According to HSE06 + SOC, hole carriers in tetragonal ordered Mg$_{0.5}$Zn$_{0.5}$O (I-42d) has a S at carrier concentration 1e+18 cm⁻³ and T = 600 K of 825 μV K⁻¹, a S at carrier concentration 1e+19 cm⁻³ and T = 600 K of 627 μV K⁻¹, a S at carrier concentration 1e+20 cm⁻³ and T = 600 K of 429 μV K⁻¹ and a S at carrier concentration 1e+21 cm⁻³ and T = 600 K of 238 μV K⁻¹. According to HSEsol, an orthorhombic B$_3$CV$_3$(001) slab (Cmcm) (7.4 Å film) has an electron work function of 4.59 eV. At the DFT-r2SCAN level, ZrMnNiAl5 (I4mm) shows an ω$_p$ of 3.31 eV, a square root of the mean-square Fermi velocity of 3.25 ×10⁵ m/s, a product of electrical resistivity ρ and carrier mean free path λ of 18.9 ×10⁻¹⁶ Ω m², a lowest plasma frequency ω$_p$ of 2.50 eV, a maximum Drude plasma frequency of 3.65 eV and a ρλ product along the best axis of 18.1 ×10⁻¹⁶ Ω m². According to DFT-r2SCAN, a neutral vacancy on the carbon sublattice in trigonal CHf$_2$N$_4$ (P-3m1) (C-rich) has a defect formation energy of 3.59 eV. According to r2SCAN+rVV10, Pnma HfSi(001) on top of I4/mmm Bi$_2$O$_2$Te(112) (remark: this method failed a lab check: work of separation) has an interfacial work of separation of 1.84 J/m2. According to r2SCAN on a learned potential's paths, selenium vacancy ($\mathrm{V_{Se}}$) diffusion in orthorhombic CoSe$_8$Ta$_8$ (Pnma) (path: the easiest) has a migration energy of 2.14 eV. At the r2SCAN0 level, orthorhombic HfO$_3$Rb$_2$ (Cmce) shows an optical dielectric constant of 2.58, a frequency of the lowest-lying optic mode at the zone centre of 10 cm-1 and a highest zone-centre phonon wavenumber with the longitudinal-optical (LO) correction of 878 cm-1. At the DFT-PBEsol level, trigonal InPSr (P3m1) (on the lattice of SrInAs) (remark: doubtful) shows a total (electronic + ionic) dielectric constant of 18.7.